YPt2Zn (P4/mmm)
functional: AM05
average DOS within approximately ±0.2 eV of the Fermi level: 0.442 states/eV per atom
⟨vF⟩: 6.120 10⁵ m/s

Ta2Si (P-3m1, #164), -3% biaxial strain in the (10-10) plane, other dimensions held
functional: HISS
average DOS within approximately ±0.2 eV of the Fermi level: 0.237 states/eV per atom
⟨vF⟩: 5.435 10⁵ m/s
strain-induced change in total energy: 45.85 meV/atom
average in-plane stress (σxx + σyy)/2 (tensile > 0): -15.20 GPa

Pd3Pt (I4/mmm, #139), on the lattice of Rh3Pt
functional: r²SCAN+SOC
average DOS within approximately ±0.2 eV of the Fermi level: 1.628 states/eV per atom
⟨vF⟩: 2.694 10⁵ m/s

CuAg (P2_1/m, #11)
functional: r2SCAN
average DOS within approximately ±0.2 eV of the Fermi level: 0.286 states/eV per atom
⟨vF⟩: 10.56 10⁵ m/s
G_VRH: 24.15 GPa
E_VRH: 68.08 GPa
Poisson's ratio (Voigt–Reuss–Hill average): 0.409
speed of sound (longitudinal, polycrystalline): 3.993 km/s

Ti2ZrRuN4 (P-6m2)
functional: r²SCAN+D3(BJ)-ATM
average DOS within approximately ±0.2 eV of the Fermi level: 0.717 states/eV per atom

MgLaPdAg (R3m), (11-20) surface, 4.6 Å film
functional: r²SCAN+rVV10
average DOS within approximately ±0.2 eV of the Fermi level: 0.456 states/eV per atom

Pb2CdSnTe4 (P4mm, #99), -1.6% biaxial strain in the (110) plane
functional: LDA
average DOS within approximately ±0.2 eV of the Fermi level: 0.135 states/eV per atom

CuSnBiTe3 (P2_1/m, #11), (100) face, 9.0 Å film
functional: PBEsol
average DOS within approximately ±0.2 eV of the Fermi level: 0.251 states/eV per atom

RbNaZnF6 (P312, #149)
functional: HSE06
remark: doubtful: a missing or small moment may come from starting with too little spin, or none
average DOS within approximately ±0.2 eV of the Fermi level: 1.176 states/eV per atom

Pd2Cu3In3 (P-62m, #189)
functional: SCAN
average DOS within approximately ±0.2 eV of the Fermi level: 0.202 states/eV per atom

SnAg4In3 (P-6m2, #187)
functional: MS-B86bl
remark: doubtful
average DOS within approximately ±0.2 eV of the Fermi level: 0.438 states/eV per atom

TiIrCoAl (F-43m, #216), at 16 GPa
functional: WC
remark: doubtful: the average over energy may be far from the value at the Fermi level itself, and can even change the other way
average DOS within approximately ±0.2 eV of the Fermi level: 0.415 states/eV per atom
electron spin polarization in an energy window around EF: 56.31 %

Fe2Pt (C2/m, #12)
functional: PBEsol
average DOS within approximately ±0.2 eV of the Fermi level: 0.847 states/eV per atom
electron spin polarization in an energy window around EF: -43.22 %
largest atomic spin magnetic moment: 2.809 Bohr magnetons

D03 Cu3Al, -0.75% biaxial strain in the (110) plane
functional: WC
average DOS within approximately ±0.2 eV of the Fermi level: 0.265 states/eV per atom
⟨vF⟩: 11.77 10⁵ m/s
strain-induced change in total energy: 1.346 meV/atom
average in-plane stress (σxx + σyy)/2 (tensile > 0): -2.278 GPa

Pt2NiAg3 (C2/m, #12), on the lattice of Pt2NiCu3
functional: HSE06
average DOS within approximately ±0.2 eV of the Fermi level: 0.325 states/eV per atom

BaLi2Si (P6_3/mmc, #194)
functional: r2SCAN
average DOS within approximately ±0.2 eV of the Fermi level: 0.187 states/eV per atom